We ran DFT-PBEsol on orthorhombic Pb2TiSnO6 in Amm2 and found that its volume of the unit cell is 262.7 Å³ and its number of atoms in the cell is 20. When tetragonal Pb2RuNbO6 in P4/mcc is calculated with MACE-MPA-0 (machine-learned potential), the volume of the unit cell is 265.6 Å³ and the number of atoms in the cell is 20. We ran CHGNet 0.3.0 (machine-learned potential) on monoclinic GdNbO4 (gadolinium niobate) in P2/c and found that its volume of the unit cell (12 atoms) is 156.2 Å³ and its volume per atom is 13.02 Å³. When zeta-niobium pentoxide is calculated with DFT-HSE06, the volume of the unit cell (Z = 4) is 337.1 Å³. We ran SCAN+rVV10 on tetragonal HfTe2 (hafnium ditelluride) in I4/mmm and found that its volume of the unit cell (Z = 4) is 301.6 Å³. We ran DFT-PBEsol on ZnAl2O4 spinel in Fd-3m and found that its volume of the unit cell (Z = 8) is 533.9 Å³. We ran PBE+D3 on simple cubic tin and found that its volume of the unit cell (1 atom) is 29.61 Å³. We ran DFT-r2SCAN on monoclinic Ag4InGaB2S8 in C2 and found that its volume of the unit cell is 622.4 Å³ and its number of formula units Z is 2. We ran GFN1-xTB (tight binding) on trigonal SnSi3 in P3m1 and found that its volume of the unit cell is 96.48 Å³, its number of atoms in the cell is 4 and its volume per atom is 24.12 Å³. We ran r2SCAN-L on ScAg2In in Fm-3m and found that its volume of the unit cell (Z = 4) is 310.7 Å³. We ran r2SCAN+rVV10 on rhombohedral AlSiSe in R-3m and found that its volume of the unit cell (hexagonal axes) is 421.4 Å³, its number of atoms in the cell is 18 and its volume per atom is 23.41 Å³. When monoclinic Ti3NiSi4 in Pm is calculated with DFT-PBE, the volume of the unit cell is 114.2 Å³, the number of atoms in the cell is 8 and the volume per atom is 14.27 Å³. We ran DFT-r2SCAN on inverse perovskite Sc3InN and found that its volume of the unit cell is 88.40 Å³, its number of atoms in the cell is 5 and its volume per atom is 17.68 Å³. When hexagonal Ga2TeSe in P-6m2 is calculated with PBEsol+D3, the volume of the unit cell (8 atoms) is 212.6 Å³ and the volume per atom is 26.58 Å³. We ran SevenNet-l3i5 (machine-learned potential) on rhombohedral K4BeP2 in R-3m and found that its volume of the unit cell (hexagonal axes) is 677.2 Å³ and its number of formula units Z is 3. When Ta in Im-3m is calculated with DFT-HSE06, the volume of the unit cell is 36.12 Å³ and the number of atoms in the cell is 2. When monoclinic Li2ZnSiS2Te2 in C2 is calculated with DFT-PBEsol, the volume of the unit cell (16 atoms) is 367.0 Å³. We ran DFT-r2SCAN on cubic Sc4RhAl3 in Im-3m and found that its volume of the unit cell is 296.0 Å³, its number of atoms in the cell is 16 and its volume per atom is 18.50 Å³. When rhombohedral PbZnSTe in R3m is calculated with MACE-MPA-0 (machine-learned potential), the volume of the unit cell (hexagonal axes) is 369.4 Å³, the number of atoms in the cell is 12 and the volume per atom is 30.78 Å³. When hexagonal Hf3Ir3GaGe2 in P-62m is calculated with DFT-PBEsol, the volume of the unit cell is 145.2 Å³ and the number of formula units Z is 1. We ran r2SCANh on chalcopyrite manganese germanium diarsenide and found that its volume of the unit cell (16 atoms) is 377.6 Å³. We ran PET-MAD-S 1.6 (machine-learned potential) on orthorhombic ZnCd3SeTe3 in Amm2 and found that its volume of the unit cell is 510.0 Å³ and its number of formula units Z is 2. We ran r2SCAN+rVV10 on trigonal CaZrCl6 in P-31c and found that its volume of the unit cell (16 atoms) is 422.7 Å³. We ran DFT-r2SCAN on hexagonal Au2Sn3 in P6_3/mmc and found that its volume of the unit cell is 243.6 Å³ and its number of formula units Z is 2. When hexagonal MgCu2 in P6/mmm is calculated with DFT-r2SCAN, the volume of the unit cell is 42.42 Å³ and the number of formula units Z is 1. We ran r2SCAN+D3(BJ) on trigonal VSn3S8 in P3m1 and found that its volume of the unit cell is 260.8 Å³, its number of atoms in the cell is 12 and its volume per atom is 21.74 Å³. When hexagonal Ca2Al3Ge in P-6m2 is calculated with SevenNet-0 (machine-learned potential) (remark: doubtful: it relaxed to a cell whose proportions differ from the given one's by over 8%), the volume of the unit cell (Z = 1) is 142.1 Å³ and the volume per atom is 23.69 Å³. We ran DFT-PBE on orthorhombic BaSrZrTiO6 in Pmm2 and found that its volume of the unit cell (10 atoms) is 140.7 Å³ and its volume per atom is 14.07 Å³. When trigonal NaMn2F6 in P-31c is calculated with DFT-PBE, the volume of the unit cell (18 atoms) is 229.1 Å³. When monoclinic NaLiZnSe2 in C2/m is calculated with SevenNet-0 (machine-learned potential), the volume of the unit cell (20 atoms) is 455.9 Å³. We ran DFT-r2SCAN on monoclinic MgCuAu3 in C2/c and found that its volume of the unit cell is 323.8 Å³ and its number of atoms in the cell is 20. We ran DFT-r2SCAN on orthorhombic MgCdHg2Se4 in Pmm2 and found that its volume of the unit cell (8 atoms) is 228.5 Å³.